Q: What does r2SCAN meta-GGA give for CoRhGe (space group Pnma) (spin-unpolarized)?
A: The density ρ is 10.31 g/cc, the cohesive energy per atom is 4.83 eV/atom and the DOS at E$_F$ is 1.01 per eV per atom.

Q: What does r²SCAN+rVV10 give for PdBi2 (space group Pa-3)?
A: The density ρ is 11.36 g/cc, the energy relative to competing phases is 25 meV per atom, the cohesive energy per atom is 3.35 eV/atom and the DOS at E$_F$ is 0.36 per eV per atom.
As measured, PdBi2 (α, C2/m) has a density of 11.65 g/cm³ (X-ray density).

Task: estimate the r2SCAN meta-GGA result for TlIn$_8$Pb$_2$ (space group C2/m).
Answer: density ρ 8.38 g/cc, cohesive energy per atom 2.43 eV/atom and DOS at E$_F$ 0.457 per eV per atom

Q: What does r2SCAN meta-GGA give for Mg2ScAg (space group P4mm)?
A: The density ρ is 4.013 g/cc, the average nearest-neighbor distance ⟨d$_{NN}$⟩ is 2.946 angstrom, the lattice parameter a is 3.442 angstrom, the c-axis length is 7.035 angstrom and the average of the 8 shortest interatomic distances from the Ag site is 2.911 angstrom.

Q: What does r2SCAN meta-GGA give for SrCdIn$_2$Ge (space group I4mm)?
A: The density ρ is 6.278 g/cc, the average nearest-neighbor distance ⟨d$_{NN}$⟩ is 2.913 angstrom, the lattice parameter a is 4.768 angstrom, the c-axis length is 11.69 angstrom and the average of the 5 shortest interatomic distances from the Cd site is 2.833 angstrom.

Q: What does r²SCAN+rVV10 give for Bi4Ta2O11 (space group P-1)?
A: The density ρ is 9.40 g/cc, the energy relative to competing phases is -3 meV per atom and the cohesive energy per atom is 5.58 eV/atom.
In experiments on Bi4Ta2O11 (phase not stated), the density is 9.306 g/cm³ (from XRD lattice parameters).

Q: What does r²SCAN+rVV10 give for GeSbSe glass (atomic ratio Ge:Sb:Se = 10:29:61) (remark: a learned potential made the glass)?
A: The density ρ is 4.92 g/cc.

Task: estimate the r²SCAN+rVV10 result for Ta$_{3.3}$Te$_{29.5}$O$_{67.2}$ glass (remark: a learned potential made the glass).
Answer: density ρ 5.871 g/cc, Young modulus 49.738 GPa, mean coordination of the cations 4.301, average nearest-neighbor bond length 1.971 angstrom and formation energy per atom -1.311 eV/atom

Q: What does r2SCAN meta-GGA give for Sc$_2$Si$_3$O$_9$ (space group P-1)?
A: The density ρ is 3.29 g/cc, the energy relative to competing phases is 22 meV per atom and the cohesive energy per atom is 6.73 eV/atom.

Task: estimate the r2SCAN meta-GGA result for Mn(H$_2$PO$_2$)$_2$ (space group R-3).
Answer: density ρ 1.86 g/cc

Q: What does r2SCAN meta-GGA give for Zn$_5$In$_2$S$_8$ (space group P2)?
A: The density ρ is 4.14 g/cc, the energy relative to competing phases is 24 meV per atom and the cohesive energy per atom is 3.27 eV/atom.

Q: What does r²SCAN+U give for CuZnW$_2$O$_8$ (space group P1)?
A: The density ρ is 7.83 g/cc and the energy relative to competing phases is 10 meV per atom.

Q: What does r2SCAN meta-GGA give for Gd$_3$Te$_4$ (space group I-43d)?
A: The density ρ is 7.81 g/cc, the energy relative to competing phases is 86 meV per atom, the cohesive energy per atom is 4.58 eV/atom and the DOS at E$_F$ is 1.03 per eV per atom.

Q: What does r2SCAN meta-GGA give for TaIr$_5$ (space group P2/m)?
A: The density ρ is 21.56 g/cc, the average nearest-neighbor distance ⟨d$_{NN}$⟩ is 2.711 angstrom and the mean nearest-neighbour (NN) distance of tantalum for a coordination number of 12 is 2.740 angstrom.

Q: What does r2SCAN meta-GGA give for WNi$_4$ (space group I4/m)?
A: The density ρ is 12.24 g/cc, the energy relative to competing phases is -7 meV per atom, the cohesive energy per atom is 5.38 eV/atom and the DOS at E$_F$ is 0.87 per eV per atom.

Task: estimate the r2SCAN meta-GGA result for BeCd2S3 (space group I-4m2).
Answer: density ρ 4.290 g/cc, average nearest-neighbor distance ⟨d$_{NN}$⟩ 2.356 angstrom, lattice parameter a 3.837 angstrom, c-axis length 17.35 angstrom and average of the 4 shortest interatomic distances from the Be site 2.197 angstrom

Q: What does DFT (PBEsol) give for CsErO$_2$ (space group R-3m)?
A: The density ρ is 7.785 g/cc, the average nearest-neighbor distance ⟨d$_{NN}$⟩ is 2.479 angstrom, the lattice parameter a is 3.488 angstrom, the c-axis length is 20.18 angstrom and the average of the 6 shortest interatomic distances from the Er site is 2.296 angstrom.

Q: What does r2SCAN meta-GGA give for TaTiGe (space group Fmmm)?
A: The density ρ is 10.14 g/cc, the average nearest-neighbor distance ⟨d$_{NN}$⟩ is 2.637 angstrom, the lattice parameter a is 5.146 angstrom, the b-axis length is 8.731 angstrom, the c-axis length is 8.785 angstrom and the average of the 15 shortest interatomic distances from the Ti site is 3.041 angstrom.

Q: What does DFT (PBEsol) give for murdochite-type Ni$_6$MnO$_8$ (space group Fm-3m)?
A: The density ρ is 6.45 g/cc and the energy relative to competing phases is 185 meV per atom.

Task: estimate the r²SCAN+rVV10 result for MgNi$_5$As$_4$ (space group Cmc2$_1$).
Answer: density ρ 7.22 g/cc, energy relative to competing phases 30 meV per atom, cohesive energy per atom 4.22 eV/atom and DOS at E$_F$ 0.38 per eV per atom

Q: What does vdW-DF3-opt2 give for ScInO (space group R-3m)?
A: The density ρ is 5.55 g/cc, the energy relative to competing phases is 89 meV per atom and the DOS at E$_F$ is 0.47 per eV per atom.

Q: What does r2SCAN meta-GGA give for La$_2$MnPt$_3$As$_4$ (space group P-4m2)?
A: The density ρ is 10.2 g/cc.

Q: What does r²SCAN+rVV10 give for amorphous In64Sn36 oxide (remark: a learned potential made the glass)?
A: The density ρ is 6.73 g/cc.

Q: What does r2SCAN meta-GGA give for Ti$_6$MnGe (space group P-4)?
A: The density ρ is 5.21 g/cc, the energy relative to competing phases is 77 meV per atom, the cohesive energy per atom is 4.61 eV/atom and the DOS at E$_F$ is 0.80 per eV per atom.